Computed values

Task: estimate the MACE-MPA-0 (machine-learned potential) result for Ba₂NbO₄ (I4/mmm).
Answer: lowest zone-centre optic mode frequency (negative when imaginary) 69.42 cm^-1

Q: What does r2SCAN+rVV10 give for the (11-2) surface of KAlTe2 (C2/c)?
A: The E_surf is 0.4 J/m².

Task: estimate the r2SCAN+U result for Na₂NiCoF₈ (Cmmm).
Answer: VB1–VB2 splitting in the spin channel of the VBM 0.06 eV

Task: estimate the DFT (r2SCAN) result for CaSiN₂ (I-42d).
Answer: lowest zone-centre optic mode frequency (negative when imaginary) 155.9 cm^-1